Computed values

DFT (LDA) gives Ag2SiS3 in Cmc21 a direction-averaged hole mass mh (harmonic mean) of 0.753 mₑ, a G_VRH of 19.23 GPa, an isotropic Young's modulus in the Voigt–Reuss–Hill (VRH) scheme of 52.87 GPa, a highest Γ-point phonon frequency of the simulation cell of 568.5 cm^-1, a ν (Hill average) of 0.375 and a polycrystalline longitudinal sound velocity of 4.509 km/s. r²SCAN+D3(BJ) gives Al5In3Se8 in Cm a direction-averaged hole mass mh (harmonic mean) of 0.410 mₑ and a ΔH_mix relative to InSe (P63/mmc) and AlSe (P63/mmc) of -7.970 meV/atom. rVV10 predicts that Sn3GeS4 in Pm has a direction-averaged hole mass mh (harmonic mean) of 0.402 mₑ, a G_VRH of 18.07 GPa, an isotropic Young's modulus in the Voigt–Reuss–Hill (VRH) scheme of 45.46 GPa and a ν (Hill average) of 0.258. GLLB-SC gives CsBe4As3 in P4/mmm ([001] axis strained by +3%, remaining dimensions unchanged) a direction-averaged hole mass mh (harmonic mean) of 0.315 mₑ. AK13 predicts that LuAlWO6 in P312 has a direction-averaged hole mass mh (harmonic mean) of 2.051 mₑ. DFT-r2SCAN predicts that AgCN in P6mm has a direction-averaged hole mass mh (harmonic mean) of 1.387 mₑ. r²SCAN+rVV10 gives LiMgSeH in R-3m a direction-averaged hole mass mh (harmonic mean) of 0.755 mₑ. DFT-r2SCAN predicts that Au2CaSnS3Te in Cm (remark: doubtful) has a direction-averaged hole mass mh (harmonic mean) of 0.605 mₑ. DFT-r2SCAN gives BaInP in P3m1 a direction-averaged hole mass mh (harmonic mean) of 0.338 mₑ. TM gives LiIrAs2O6 in R3 (remark: doubtful: it relaxed to a cell whose proportions differ from the given one's by over 8%) a direction-averaged hole mass mh (harmonic mean) of 3.225 mₑ. OFR2 predicts that Al4PAsSb2 in Amm2 has a direction-averaged hole mass mh (harmonic mean) of 0.237 mₑ. DFT-PBEsol predicts that Sc2GeO5 in C2/c (-1% uniaxial deformation along [010]) (remark: doubtful) has a direction-averaged hole mass mh (harmonic mean) of 2.799 mₑ. DFT-PBEsol predicts that Zn2ZrO4 in C2/m has a direction-averaged hole mass mh (harmonic mean) of 1.133 mₑ, a G_VRH of 41.71 GPa, an isotropic Young's modulus in the Voigt–Reuss–Hill (VRH) scheme of 111.4 GPa, a ν (Hill average) of 0.335 and a polycrystalline longitudinal sound velocity of 5.645 km/s. DFT-r2SCAN gives Ca2PI in P-3m1 a direction-averaged hole mass mh (harmonic mean) of 0.875 mₑ. DFT-r2SCAN gives Cd2HgSSe2 in Cmc21 a direction-averaged hole mass mh (harmonic mean) of 0.229 mₑ. DFT-PBEsol gives In3GaAl2As5P in Cm a direction-averaged hole mass mh (harmonic mean) of 0.105 mₑ and a median optical transition energy of 3.620 eV.